TaRhSr4O8 (space group Cmmm); r2SCAN; 4d-projected electron count per Rh site in the occupied bands 7.2; centroid of the occupied Rh 4d PDOS (E_VBM = 0) -2.47 eV; 5d-projected electron count per Ta site in the occupied bands 2.5; centroid of the occupied Ta 5d PDOS (E_VBM = 0) -5.25 eV; 2p-projected electron count per O site in the occupied bands 5.1; centroid of the occupied O 2p PDOS (E_VBM = 0) -3.45 eV
PdCaP2O7 (space group Imma), hole carriers; HSE06+SOC; thermopower at 300 K for a doping level of 1e+18 cm⁻³ 669 μV/K; thermopower at 300 K for a doping level of 1e+19 cm⁻³ 471 μV/K; thermopower at 300 K for a doping level of 1e+20 cm⁻³ 270 μV/K; thermopower at 300 K for a doping level of 1e+21 cm⁻³ 54 μV/K